Computed values

Calculations on CoNi₄ [R-3m] with r²SCAN yield a volume of the conventional unit cell (hexagonal axes) of 158.2 Å³ and a number of atoms in the cell of 15.
With PET-OMat-S (machine-learned potential), we obtain for Y₃Ag₃Si₂Ge [P-62m] a cell volume of 184.1 Å³ and a number of formula units Z of 1.
With GGA-PBEsol, we obtain for CoPd [P-6m2] a cell volume V of 25.50 Å³ and a number of atoms in the cell of 2.
With GGA-PBEsol, we obtain for Ta₂MoC₃ [C2/m] a unit cell volume (24 atoms) of 256.8 Å³.
With r²SCAN, we obtain for La3RuPt2In3 [Pnma] a cell volume V (Z = 4) of 848.2 Å³ and a volume per atom of 23.56 Å³.
With revTPSS, we obtain for SnGe [F-43m] a unit cell volume of 231.4 Å³ and a number of formula units Z of 4.
Calculations on BaPdF6 [Fm-3m] with r²SCAN yield a unit-cell volume (Z = 4) of 714.4 Å³.
With GGA-PBEsol, we obtain for K₂VI₅Br [I4mm] a unit cell volume (Z = 2) of 637.2 Å³.
Calculations on Ag₂CuPS₄ [Fmm2] with GGA-PBEsol yield a unit cell volume (Z = 4) of 617.4 Å³ and a volume per atom of 19.29 Å³.
With r2SCAN+rVV10, we obtain for BaNb₃Te₃ [P2₁/m] a volume of the unit cell (14 atoms) of 386.3 Å³.
With PET-OMat-S (machine-learned potential), we obtain for PdCu₂Si [P4/mmm] a cell volume (Z = 1) of 51.53 Å³.
With r²SCAN, we obtain for TiWMn [Cmcm] a unit-cell volume of 168.4 Å³, a number of atoms in the cell of 12 and a volume per atom of 14.03 Å³.
With r2SCAN+D3(BJ), we obtain for RbPt₂Se₃ [R-3m] a unit cell volume (hexagonal axes) of 941.0 Å³ and a number of formula units Z of 6.
Calculations on Ca₃Cu₇ZnAg [R-3m] with PET-OMAD-S (machine-learned potential) yield a unit cell volume (hexagonal axes) of 1169 Å³ and a number of atoms in the cell of 72.
Calculations on HfTa [Cmmm] with GGA-PBE yield a volume of the unit cell (Z = 2) of 79.89 Å³.
With r²SCAN, we obtain for RbBaZrNbO₆ [F-43m] a unit cell volume (40 atoms) of 562.4 Å³.
With MACE-MPA-0+D3(BJ) (machine-learned potential), we obtain for ScAgHfSe₄ [Imma] a volume of the unit cell (28 atoms) of 689.3 Å³ and a volume per atom of 24.62 Å³.
Calculations on Ru₂ZnAl₃ [Cmmm] with vdW-DF-C09 yield a cell volume of 163.9 Å³, a number of atoms in the cell of 12 and a volume per atom of 13.66 Å³.
Calculations on La₃MnAs₃O [R3m] with r²SCAN yield a cell volume (hexagonal axes) of 594.0 Å³ and a number of formula units Z of 3.
With r²SCAN, we obtain for C54 titanium disilicide a cell volume (24 atoms) of 335.1 Å³.
Calculations on La₄Te₂Se₂HF₃ [Cm] with GGA-PBEsol yield a conventional cell volume (24 atoms) of 520.2 Å³ and a volume per atom of 21.67 Å³.
Calculations on SnSTe [F-43m] with GGA-PBEsol yield a unit-cell volume of 1341 Å³ and a number of atoms in the cell of 48.
With BEEF-vdW, we obtain for CdZn3SeTe3 [R3m] a unit-cell volume (hexagonal axes) of 726.8 Å³ and a number of formula units Z of 3.
With PBE+D3, we obtain for MgZn₅O₆ [Cm] a conventional cell volume of 294.6 Å³, a number of formula units Z of 2 and a volume per atom of 12.28 Å³.
Calculations on AlTe [P63/mmc] with r2SCAN+rVV10 yield a unit cell volume (Z = 4) of 251.4 Å³.
With r2SCAN+D3(BJ), we obtain for 4Hb-tantalum disulfide a unit cell volume (Z = 4) of 230.2 Å³.
With vdW-DF3-opt2, we obtain for Sn₃SeTe₂ [P-3m1] a unit-cell volume (6 atoms) of 182.6 Å³.
With GGA-PBEsol, we obtain for WCu₄ [C2/m] a volume of the unit cell (Z = 2) of 125.5 Å³ and a volume per atom of 12.55 Å³.
Calculations on TiPd₆Ge₃Si₃ [P3m1] with MACE-MPA-0 (machine-learned potential) (remark: not the ground state) yield a cell volume V of 207.0 Å³ and a number of atoms in the cell of 13.
With GGA-PBE, we obtain for Ag4CuPdIn2 [Pmm2] a unit cell volume of 141.9 Å³ and a number of formula units Z of 1.
With HSE, we obtain for Pb₂Pa₂O₇ [Cmmm] a unit cell volume of 337.9 Å³, a number of atoms in the cell of 22 and a volume per atom of 15.36 Å³.
With rVV10, we obtain for Ge₂C [I-4m2] a unit cell volume of 194.6 Å³, a number of formula units Z of 4 and a volume per atom of 16.22 Å³.